First-principles data

formula; space group; system; functional; result
PtI2; C2/m; temperature: 300, carriers: electrons, doping: 19; strained cells' stresses (r2SCAN+rVV10); longitudinal modulus M passed to AMSET 31 GPa
rhombohedral CrBr3; -; double counting: following, kelvin: 600; PBEsol+DMFT at 600 K; "share of the density of states projected onto magnetic ions at the poorer gap edge in dynamical mean-field theory (0 if there is no gap or a wide band sets it) 62 %; mean persistent Cr moment (DMFT) 3.1 μB"